Calculated properties

crystal & space group & functional & BSE absorption cross-section at the first S K-edge peak [Mb] \\
\hline
LaCuOS & P4/nmm, No. 129 & the Bethe-Salpeter equation for an X-ray absorption spectrum (on r2SCAN's bands) & 0.24 \\